According to r2SCAN + spin-orbit coupling, RbYSiO4 (P21/m) has a SOC-induced valence-band spin splitting of 0.00 meV, an α (VB spin splitting) of 0.00 eV Å, a spin splitting of the conduction band of 0.00 meV and a SOC-induced spin-splitting parameter α (conduction band) of 0.00 eV Å.
According to r2SCAN+rVV10, cubic BaSnO3 (100) on top of tetragonal InGaSb2 (001) [zincblende (100)] has a work per unit area to separate the interface into two free surfaces of 1.06 J m-2 and a minimum interfacial distance of 1.96 Å.
At the DFT-LDA level, neutral interstitial N (N_i) in Zr2N2O (I4/mmm, tetragonal) (vs. pure elements, 25 atoms/cell) (remark: doubtful: it includes the strain energy of another functional's geometry) shows a formation energy E_f of 2.09 eV.
According to r2SCAN+rVV10, a-As–Sb–Se (11 at.% As, 10 at.% Sb and 79 at.% Se) (remark: a learned potential made the glass) has a volumetric mass density of 4.53 g/cc.
At the r2SCAN+rVV10 level, Tl3US4 (Cmmm) shows an effective mass of electrons along the crystallographic a axis of 5.5 mₑ, an effective mass of electrons along the crystallographic c axis of 8.6 mₑ and a m_e*[010] of 12 mₑ.
According to WC, NbRuP (Pnma, orthorhombic) has a D(E) averaged from about 0.4 eV below to about 0.4 eV above E_F of 0.435 states/eV per atom.
According to DFT (r2SCAN), the (1 0 1) surface of Mg2Rh (I4/mmm, tetragonal) (outermost layer Mg, subsurface Rh) has a workfunction of 3.20 eV.
At the DFT (r2SCAN) level, Sr4PtO6 (R-3c) shows a F_vib including zero-point energy at 50 K of 52 meV/atom, a F_vib including zero-point energy at 100 K of 50 meV/atom, a F_vib including zero-point energy at 200 K of 37 meV/atom, a F_vib including zero-point energy at 298 K of 17 meV/atom, a F_vib including zero-point energy at 600 K of -86 meV/atom and a F_vib including zero-point energy at 1000 K of -280 meV/atom.